DFT results

Ni10Ge2AsO16 (R-3m) | r2SCAN | net spin moment 0.3 μ_B/atom
Nb2Fe3Pt4 (C2/m) | r2SCAN | net spin moment 0.9 μ_B/atom
MgCu2Ge (P6_3/mmc) | r2SCAN | net spin moment 0.0 μ_B/atom
NiCo6Ag (P4/mmm), at 6 gigapascals | r2SCAN | net spin moment 1.5 μ_B/atom
PuIr3B2 (P6/mmm) | r2SCAN | net spin moment 0.0 μ_B/atom
V4SbSe8 (I-4m2) | r2SCAN | net spin moment 0.6 μ_B/atom
ThMg2Ni9 (R-3m) | r2SCAN | net spin moment 0.2 μ_B/atom
LaSc2N3 (P2_1/m) | r2SCAN | net spin moment 0.0 μ_B/atom